[r2SCAN] Ti2Pt3Zn2 intermetallic [R-3m, #166]: unit-cell volume (hexagonal axes, Z = 3) = 338.1 Å³, volume per atom = 16.10 Å³